First-principles data

crystal & symmetry & method & valence-band separation E$_{v1}$ − E$_{v2}$ [eV] \\
\hline
SrHg$_{4}$F$_{10}$ & I4/m, tetragonal & DFT (r2SCAN) & 0.00 \\
Ba4Ga2O7 & P21/c & DFT (r2SCAN) & 0.00 \\
PbCePa$_{2}$O$_{8}$ & I$\bar{4}$m2, tetragonal & DFT (r2SCAN) & 1.98 \\
YInGa$_{2}$Br$_{6}$ & R3, rhombohedral & r2SCAN+rVV10 & 0.25 \\
Rb$_{2}$HfS$_{3}$ & Cmcm, orthorhombic & r2SCAN+rVV10 & 0.10 \\
Cs$_{2}$Rb$_{2}$BeSb$_{2}$ & R$\bar{3}$m, rhombohedral & r2SCAN+rVV10 & 0.12 \\
BiRhO3 & R3c & DFT (r2SCAN) & 0.19 \\
KTlSiF6 & P312 & DFT (r2SCAN) & 0.70 \\